Computed values

When orthorhombic ordered BeZnS0.5Te1.5 in Pmm2 is calculated with GGA-PBEsol, the static relative permittivity is 10.